[PET-OMat-S (machine-learned potential)] tetragonal SrCuZnGe₂ in I4̄m2: unit cell volume = 197.0 Å³, number of atoms in the cell = 10
[PBE] tetragonal Cs₂ZrF₄Br₂ in P4/mmm: unit cell volume = 251.8 Å³, number of formula units Z = 1